{"compound": "HfB12 (110) [Fm-3m]/RbNdS2 (10-14) [R-3m] Schottky contact", "method": "r2SCAN+rVV10 with HSE06 band edges", "remark": "this method failed a lab check: a barrier's change between two metals on one substrate; 4f levels left out", "φBn [eV]": 0.28, "φBp [eV]": 2.80}
{"compound": "TaC (100) [Fm-3m]/SrBi2O4 (100) [C2/m] Schottky contact", "method": "r2SCAN+rVV10 with HSE06 band edges", "remark": "this method failed a lab check: a barrier's change between two metals on one substrate", "φBn [eV]": 0.578, "φBp [eV]": 2.96}